DFT results

- L10 NiFe: EAM (force field) volume of the unit cell 20.63 Å³, number of atoms in the cell 2